crystal	space group	functional	remark	result
In6NP4As	P3m1	r2SCAN	-	elastic constant C$_{44}$ 28.81 GPa; Poisson's ratio (Voigt–Reuss–Hill average) 0.304; theoretical Vickers hardness (H$_{v}$, empirical model) 4.810 GPa; longitudinal wave velocity of the polycrystalline aggregate 4.704 km s⁻¹; isotropic aggregate V$_{S}$ 2.496 km s⁻¹; elastic Debye temperature θ$_{D}$ 286.3 K
KNaSe	P4/nmm	MACE-MPA-0 (machine-learned potential)	-	elastic constant C$_{44}$ 10.03 GPa; Poisson's ratio (Voigt–Reuss–Hill average) 0.269; longitudinal wave velocity of the polycrystalline aggregate 3.643 km s⁻¹; isotropic aggregate V$_{S}$ 2.047 km s⁻¹; elastic Debye temperature θ$_{D}$ 219.4 K
CuNiY	P$\bar{6}$m2	MACE-MPA-0 (machine-learned potential)	-	elastic constant C$_{44}$ 34.46 GPa; Poisson's ratio (Voigt–Reuss–Hill average) 0.353; longitudinal wave velocity of the polycrystalline aggregate 4.289 km s⁻¹; isotropic aggregate V$_{S}$ 2.042 km s⁻¹; elastic Debye temperature θ$_{D}$ 260.8 K
BiSe$_{3}$Si	R$\bar{3}$	PET-OMAD-S+D3(BJ) (machine-learned potential)	-	elastic constant C$_{44}$ 20.73 GPa; Poisson's ratio (Voigt–Reuss–Hill average) 0.295
Ag$_{2}$In$_{4}$Y	P4/mmm	PET-MAD-S 1.6 (machine-learned potential)	-	elastic constant C$_{44}$ 31.07 GPa; Poisson's ratio (Voigt–Reuss–Hill average) 0.308; longitudinal wave velocity of the polycrystalline aggregate 3.498 km s⁻¹; isotropic aggregate V$_{S}$ 1.841 km s⁻¹; elastic Debye temperature θ$_{D}$ 214.2 K
Bi$_{2}$Nb$_{3}$VZr$_{3}$	P$\bar{6}$2m	PET-OMat-S (machine-learned potential)	-	elastic constant C$_{44}$ 54.58 GPa; Poisson's ratio (Voigt–Reuss–Hill average) 0.328; longitudinal wave velocity of the polycrystalline aggregate 4.263 km s⁻¹; isotropic aggregate V$_{S}$ 2.157 km s⁻¹; elastic Debye temperature θ$_{D}$ 260.2 K
Co$_{2}$MoRh$_{3}$	P$\bar{6}$m2	PET-OMat-S (machine-learned potential)	-	elastic constant C$_{44}$ 97.03 GPa; Poisson's ratio (Voigt–Reuss–Hill average) 0.274; longitudinal wave velocity of the polycrystalline aggregate 5.545 km s⁻¹; isotropic aggregate V$_{S}$ 3.094 km s⁻¹; elastic Debye temperature θ$_{D}$ 430.9 K
B2 TiRu	Pm-3m	BEEF-vdW	-	elastic constant C$_{44}$ 87.62 GPa; Poisson's ratio (Voigt–Reuss–Hill average) 0.280; longitudinal wave velocity of the polycrystalline aggregate 6.495 km s⁻¹; isotropic aggregate V$_{S}$ 3.588 km s⁻¹; elastic Debye temperature θ$_{D}$ 486.0 K
MgZrCo4	F-43m	rVV10	-	elastic constant C$_{44}$ 72.17 GPa; largest atomic spin magnetic moment 0.986 μ_B; magnetocrystalline anisotropy energy (positive for an easy axis) 0.000 meV/atom; MCA energy density (+ easy axis, − easy plane) 0.000 MJ/m³; orbital moment m$_{orb}$ of the most strongly magnetic element 0.072 μ_B; Poisson's ratio (Voigt–Reuss–Hill average) 0.319
N$_{2}$TiZn	I$\bar{4}$2d	PET-MAD-S 1.6 (machine-learned potential)	-	elastic constant C$_{44}$ 84.95 GPa; Poisson's ratio (Voigt–Reuss–Hill average) 0.340; longitudinal wave velocity of the polycrystalline aggregate 7.057 km s⁻¹; isotropic aggregate V$_{S}$ 3.476 km s⁻¹; elastic Debye temperature θ$_{D}$ 508.4 K
CGe$_{4}$Si	P3m1	PET-MAD-S 1.6 (machine-learned potential)	-	elastic constant C$_{44}$ 47.25 GPa; Poisson's ratio (Voigt–Reuss–Hill average) 0.250; theoretical Vickers hardness (H$_{v}$, empirical model) 7.861 GPa; longitudinal wave velocity of the polycrystalline aggregate 5.645 km s⁻¹; isotropic aggregate V$_{S}$ 3.259 km s⁻¹; elastic Debye temperature θ$_{D}$ 406.1 K
AsAuLa	P6$_{3}$/mmc	PET-MAD-S 1.6 (machine-learned potential)	-	elastic constant C$_{44}$ 31.70 GPa; Poisson's ratio (Voigt–Reuss–Hill average) 0.338; longitudinal wave velocity of the polycrystalline aggregate 3.312 km s⁻¹; isotropic aggregate V$_{S}$ 1.637 km s⁻¹; elastic Debye temperature θ$_{D}$ 190.1 K
Fe$_{7}$Pt$_{6}$	R$\bar{3}$m	PET-OMat-S (machine-learned potential)	-	elastic constant C$_{44}$ 54.16 GPa; Poisson's ratio (Voigt–Reuss–Hill average) 0.344; longitudinal wave velocity of the polycrystalline aggregate 4.445 km s⁻¹; isotropic aggregate V$_{S}$ 2.167 km s⁻¹; elastic Debye temperature θ$_{D}$ 310.8 K
Zr4GaSnC2	P-6m2	SevenNet-l3i5 (machine-learned potential)	-	elastic constant C$_{44}$ 61.32 GPa; Poisson's ratio (Voigt–Reuss–Hill average) 0.301; longitudinal wave velocity of the polycrystalline aggregate 5.514 km s⁻¹; isotropic aggregate V$_{S}$ 2.940 km s⁻¹; elastic Debye temperature θ$_{D}$ 375.2 K
CoNb$_{5}$W$_{4}$	P4/mmm	SevenNet-l3i5 (machine-learned potential)	not the ground state	elastic constant C$_{44}$ 49.49 GPa; Poisson's ratio (Voigt–Reuss–Hill average) 0.404; longitudinal wave velocity of the polycrystalline aggregate 4.831 km s⁻¹; isotropic aggregate V$_{S}$ 1.942 km s⁻¹; elastic Debye temperature θ$_{D}$ 256.1 K
Ge$_{5}$STe$_{4}$	R$\bar{3}$m	MACE-MPA-0 (machine-learned potential)	-	elastic constant C$_{44}$ 50.89 GPa; Poisson's ratio (Voigt–Reuss–Hill average) 0.247; longitudinal wave velocity of the polycrystalline aggregate 3.990 km s⁻¹; isotropic aggregate V$_{S}$ 2.313 km s⁻¹; elastic Debye temperature θ$_{D}$ 259.2 K
HfO$_{3}$Zn	R3c	SevenNet-0+D3(BJ) (machine-learned potential)	-	elastic constant C$_{44}$ 72.69 GPa; frequency of the highest optical mode at Γ in the computed cell 742.2 1/cm; Poisson's ratio (Voigt–Reuss–Hill average) 0.329; longitudinal wave velocity of the polycrystalline aggregate 5.825 km s⁻¹; isotropic aggregate V$_{S}$ 2.942 km s⁻¹; elastic Debye temperature θ$_{D}$ 433.4 K
As$_{3}$Ga$_{2}$In$_{5}$Sb$_{4}$	R3m	PET-MAD-S 1.6 (machine-learned potential)	-	elastic constant C$_{44}$ 22.00 GPa; Poisson's ratio (Voigt–Reuss–Hill average) 0.286; theoretical Vickers hardness (H$_{v}$, empirical model) 3.649 GPa; longitudinal wave velocity of the polycrystalline aggregate 3.810 km s⁻¹; isotropic aggregate V$_{S}$ 2.086 km s⁻¹; elastic Debye temperature θ$_{D}$ 221.8 K
ilmenite-type MgO$_{3}$Sn	R$\bar{3}$	r2SCAN	-	elastic constant C$_{44}$ 78.35 GPa; Poisson's ratio (Voigt–Reuss–Hill average) 0.275; longitudinal wave velocity of the polycrystalline aggregate 7.016 km s⁻¹; isotropic aggregate V$_{S}$ 3.908 km s⁻¹; elastic Debye temperature θ$_{D}$ 577.7 K
Cd$_{2}$Ir	Fm$\bar{3}$m	N12	-	elastic constant C$_{44}$ 27.34 GPa; Poisson's ratio (Voigt–Reuss–Hill average) 0.379; longitudinal wave velocity of the polycrystalline aggregate 3.504 km s⁻¹; isotropic aggregate V$_{S}$ 1.547 km s⁻¹; elastic Debye temperature θ$_{D}$ 188.3 K
As$_{2}$CaIn$_{2}$	P6$_{3}$/mmc	PBEsol	-	elastic constant C$_{44}$ 28.22 GPa; Poisson's ratio (Voigt–Reuss–Hill average) 0.248; longitudinal wave velocity of the polycrystalline aggregate 4.196 km s⁻¹; isotropic aggregate V$_{S}$ 2.430 km s⁻¹; elastic Debye temperature θ$_{D}$ 270.2 K
Ga$_{3}$In$_{5}$Sb$_{8}$	R3m	PET-OMAD-S (machine-learned potential)	-	elastic constant C$_{44}$ 20.05 GPa; Poisson's ratio (Voigt–Reuss–Hill average) 0.283; theoretical Vickers hardness (H$_{v}$, empirical model) 3.367 GPa; longitudinal wave velocity of the polycrystalline aggregate 3.614 km s⁻¹; isotropic aggregate V$_{S}$ 1.988 km s⁻¹; elastic Debye temperature θ$_{D}$ 207.1 K
Mg$_{2}$Pt$_{3}$Si	R$\bar{3}$m	SevenNet-l3i5 (machine-learned potential)	-	elastic constant C$_{44}$ 35.84 GPa; Poisson's ratio (Voigt–Reuss–Hill average) 0.356; longitudinal wave velocity of the polycrystalline aggregate 4.378 km s⁻¹; isotropic aggregate V$_{S}$ 2.071 km s⁻¹; elastic Debye temperature θ$_{D}$ 273.0 K
In$_{3}$Ru$_{2}$Ti$_{3}$	P$\bar{6}$2m	PET-MAD-S 1.6 (machine-learned potential)	-	elastic constant C$_{44}$ 50.11 GPa; Poisson's ratio (Voigt–Reuss–Hill average) 0.302; longitudinal wave velocity of the polycrystalline aggregate 4.977 km s⁻¹; isotropic aggregate V$_{S}$ 2.649 km s⁻¹; elastic Debye temperature θ$_{D}$ 338.8 K
SSb$_{2}$Sc$_{3}$	P$\bar{3}$m1	SevenNet-l3i5 (machine-learned potential)	-	elastic constant C$_{44}$ 45.14 GPa; Poisson's ratio (Voigt–Reuss–Hill average) 0.313; longitudinal wave velocity of the polycrystalline aggregate 4.894 km s⁻¹; isotropic aggregate V$_{S}$ 2.554 km s⁻¹; elastic Debye temperature θ$_{D}$ 299.8 K
BeP$_{4}$Si$_{2}$Zn	I$\bar{4}$	PET-OMat-S (machine-learned potential)	-	elastic constant C$_{44}$ 77.36 GPa; Poisson's ratio (Voigt–Reuss–Hill average) 0.214; longitudinal wave velocity of the polycrystalline aggregate 7.604 km s⁻¹; isotropic aggregate V$_{S}$ 4.586 km s⁻¹; elastic Debye temperature θ$_{D}$ 575.6 K
Cu$_{2}$Ge$_{4}$TiW	P4mm	PET-OMat-S (machine-learned potential)	-	elastic constant C$_{44}$ 70.36 GPa; Poisson's ratio (Voigt–Reuss–Hill average) 0.318; longitudinal wave velocity of the polycrystalline aggregate 4.695 km s⁻¹; isotropic aggregate V$_{S}$ 2.424 km s⁻¹; elastic Debye temperature θ$_{D}$ 327.8 K
GaLa$_{2}$Ni$_{4}$Si$_{3}$	P$\bar{4}$m2	MACE-MPA-0 (machine-learned potential)	-	elastic constant C$_{44}$ 55.64 GPa; Poisson's ratio (Voigt–Reuss–Hill average) 0.302; longitudinal wave velocity of the polycrystalline aggregate 4.914 km s⁻¹; isotropic aggregate V$_{S}$ 2.618 km s⁻¹; elastic Debye temperature θ$_{D}$ 341.4 K